First-principles data

MnSr2TeO6 (#87)
functional: r²SCAN+U shifted to the HSE06 gap
theoretical onset above band gap: 0.89 eV
onset of direct absorption at 10 per μm: 4.14 eV
direct absorption at 589 nm: 0.00 per μm
efficiency of an ideal solar cell 0.5 μm thick by direct absorption: 3.3 %

Dy2SmLi3Se6 (#12)
functional: r²SCAN shifted to the HSE06 gap
remark: 4f levels left out
theoretical onset above band gap: 1.12 eV
onset of direct absorption at 10 per μm: 3.47 eV
direct absorption at 589 nm: 0.00 per μm
efficiency of an ideal solar cell 0.5 μm thick by direct absorption: 1.2 %

ZrBaS3 (#9)
functional: r²SCAN+rVV10 shifted to the HSE06 gap
theoretical onset above band gap: 0.04 eV
onset of direct absorption at 10 per μm: 1.84 eV
efficiency of an ideal solar cell 0.5 μm thick by direct absorption: 29.4 %

BiAg2CsS3 (#14)
functional: r²SCAN shifted to the HSE06 gap+SOC
theoretical onset above band gap: 0.35 eV
onset of direct absorption at 10 per μm: 2.14 eV
direct absorption at 589 nm: 9.2 per μm
efficiency of an ideal solar cell 0.5 μm thick by direct absorption: 22.9 %

Al2Sr3P4 (#15)
functional: r²SCAN shifted to the HSE06 gap
theoretical onset above band gap: 0.59 eV
onset of direct absorption at 10 per μm: 2.86 eV
direct absorption at 589 nm: 0.030 per μm
efficiency of an ideal solar cell 0.5 μm thick by direct absorption: 10.7 %

EuK4Ge2Se6 (#5)
functional: r²SCAN+rVV10 shifted to the HSE06 gap
theoretical onset above band gap: 0.18 eV
onset of direct absorption at 10 per μm: 2.97 eV
direct absorption at 589 nm: 0.043 per μm
efficiency of an ideal solar cell 0.5 μm thick by direct absorption: 14.8 %

TiPrCsSe4 (#11)
functional: r²SCAN+rVV10 shifted to the HSE06 gap
remark: 4f levels left out
theoretical onset above band gap: 0.11 eV
onset of direct absorption at 10 per μm: 2.91 eV
direct absorption at 589 nm: 0.00 per μm
efficiency of an ideal solar cell 0.5 μm thick by direct absorption: 9.6 %

PaNiNaSe3 (#63)
functional: r²SCAN shifted to the HSE06 gap
theoretical onset above band gap: 0.10 eV
onset of direct absorption at 10 per μm: 1.84 eV
direct absorption at 589 nm: 32 per μm
efficiency of an ideal solar cell 0.5 μm thick by direct absorption: 30.1 %